DFT results

monoclinic FeK3Rb3Br8 (No. 12) | r2SCAN+U+rVV10 shifted to the HSE06 gap | direct-transition absorption onset at α = 1 × 10⁴ cm⁻¹: 4.69 eV | calculated E_onset − Eg: 0.84 eV | direct-transition absorption onset at α = 10 × 10⁴ cm⁻¹: 5.31 eV | direct optical absorption coefficient α at λ = 589 nm: 0.00 per μm | photovoltaic efficiency limit of a 0.5 μm film from direct optical transitions: 0.0 %
triclinic C8H14N4OS (No. 2) | r2SCAN+rVV10 shifted to the HSE06 gap | direct-transition absorption onset at α = 1 × 10⁴ cm⁻¹: 4.06 eV | calculated E_onset − Eg: 0.04 eV | direct-transition absorption onset at α = 10 × 10⁴ cm⁻¹: 4.23 eV | direct optical absorption coefficient α at λ = 589 nm: 0.00 per μm | photovoltaic efficiency limit of a 0.5 μm film from direct optical transitions: 0.0 %
triclinic Rb2F13 (No. 2) | r2SCAN shifted to the HSE06 gap | direct-transition absorption onset at α = 1 × 10⁴ cm⁻¹: 3.96 eV | calculated E_onset − Eg: 0.01 eV | direct-transition absorption onset at α = 10 × 10⁴ cm⁻¹: 4.81 eV | direct optical absorption coefficient α at λ = 589 nm: 0.00 per μm | photovoltaic efficiency limit of a 0.5 μm film from direct optical transitions: 0.0 %
Tl2U3HfO12 (R-3m) | r2SCAN shifted to the HSE06 gap with spin–orbit coupling | direct-transition absorption onset at α = 1 × 10⁴ cm⁻¹: 3.41 eV | calculated E_onset − Eg: 0.29 eV | direct-transition absorption onset at α = 10 × 10⁴ cm⁻¹: 4.29 eV | direct optical absorption coefficient α at λ = 589 nm: 0.00 per μm | photovoltaic efficiency limit of a 0.5 μm film from direct optical transitions: 1.6 %
Na3Y2PuO6 (C2/m) | r2SCAN shifted to the HSE06 gap | direct-transition absorption onset at α = 1 × 10⁴ cm⁻¹: 3.24 eV | calculated E_onset − Eg: 0.29 eV | direct-transition absorption onset at α = 10 × 10⁴ cm⁻¹: 4.03 eV | direct optical absorption coefficient α at λ = 589 nm: 0.00 per μm | photovoltaic efficiency limit of a 0.5 μm film from direct optical transitions: 2.4 %
monoclinic ZnBi2F8 (No. 12) | r2SCAN shifted to the HSE06 gap with spin–orbit coupling | direct-transition absorption onset at α = 1 × 10⁴ cm⁻¹: 5.46 eV | calculated E_onset − Eg: 0.15 eV | direct-transition absorption onset at α = 10 × 10⁴ cm⁻¹: 5.63 eV | direct optical absorption coefficient α at λ = 589 nm: 0.00 per μm | photovoltaic efficiency limit of a 0.5 μm film from direct optical transitions: 0.0 %
orthorhombic ZrLu2O5 (No. 63) | r2SCAN shifted to the HSE06 gap | direct-transition absorption onset at α = 1 × 10⁴ cm⁻¹: 6.21 eV | calculated E_onset − Eg: 0.41 eV | direct-transition absorption onset at α = 10 × 10⁴ cm⁻¹: 6.64 eV | direct optical absorption coefficient α at λ = 589 nm: 0.00 per μm | photovoltaic efficiency limit of a 0.5 μm film from direct optical transitions: 0.0 %
Cs2SrZn2Se4 (C2/m) | r2SCAN+rVV10 shifted to the HSE06 gap | direct-transition absorption onset at α = 1 × 10⁴ cm⁻¹: 3.06 eV | calculated E_onset − Eg: 0.21 eV | direct-transition absorption onset at α = 10 × 10⁴ cm⁻¹: 4.04 eV | direct optical absorption coefficient α at λ = 589 nm: 0.00 per μm | photovoltaic efficiency limit of a 0.5 μm film from direct optical transitions: 4.4 %
monoclinic Lu2NCl3 (No. 12) | r2SCAN+rVV10 shifted to the HSE06 gap | direct-transition absorption onset at α = 1 × 10⁴ cm⁻¹: 3.92 eV | calculated E_onset − Eg: 0.80 eV | direct-transition absorption onset at α = 10 × 10⁴ cm⁻¹: 4.68 eV | direct optical absorption coefficient α at λ = 589 nm: 0.00 per μm | photovoltaic efficiency limit of a 0.5 μm film from direct optical transitions: 0.1 %
Ca2VO4Cl (Pbcm) | r2SCAN shifted to the HSE06 gap | direct-transition absorption onset at α = 1 × 10⁴ cm⁻¹: 5.11 eV | calculated E_onset − Eg: 0.18 eV | direct-transition absorption onset at α = 10 × 10⁴ cm⁻¹: 5.43 eV | direct optical absorption coefficient α at λ = 589 nm: 0.00 per μm | photovoltaic efficiency limit of a 0.5 μm film from direct optical transitions: 0.0 %
orthorhombic ThRa2O4 (No. 55) | r2SCAN shifted to the HSE06 gap | direct-transition absorption onset at α = 1 × 10⁴ cm⁻¹: 4.72 eV | calculated E_onset − Eg: 0.58 eV | direct-transition absorption onset at α = 10 × 10⁴ cm⁻¹: 5.22 eV | direct optical absorption coefficient α at λ = 589 nm: 0.00 per μm | photovoltaic efficiency limit of a 0.5 μm film from direct optical transitions: 0.0 %
rhombohedral LaCaON (No. 160) | r2SCAN shifted to the HSE06 gap | direct-transition absorption onset at α = 1 × 10⁴ cm⁻¹: 2.91 eV | calculated E_onset − Eg: 0.01 eV | direct-transition absorption onset at α = 10 × 10⁴ cm⁻¹: 3.39 eV | direct optical absorption coefficient α at λ = 589 nm: 0.00 per μm | photovoltaic efficiency limit of a 0.5 μm film from direct optical transitions: 5.6 %